DFT results

ZrSnTe3 [R-3]
functional: AMSET without the carriers' screening of phonons (r²SCAN's bands fitted to HSE06's, with spin-orbit coupling)
thermoelectric power from AMSET for 10¹⁹ holes/cm³ at 600 K: 297 μV/K
hole POP scattering rate at 600 K (undoped crystal): 89.8 per ps
POP share of the total hole scattering rate at 600 K (pure crystal): 93 %